{"compound": "Co2HfGe2", "space_group": "I4/mmm", "method": "PET-OMat-S (machine-learned potential)", "lowest zone-center optical phonon frequency (negative if imaginary) [cm-1]": 97.46}
{"compound": "GeO4Zn2", "space_group": "Imma, orthorhombic", "system": "on the lattice of Zn2ZrO4", "method": "PBEsol", "lowest zone-center optical phonon frequency (negative if imaginary) [cm-1]": 69.98}